DFT results

nickel diphosphide (No. 58), hydrogen in an interstitial position (Hᵢ) by r2SCAN meta-GGA → change in total magnetic moment of the cell on adding one H atom 0.00 μ_B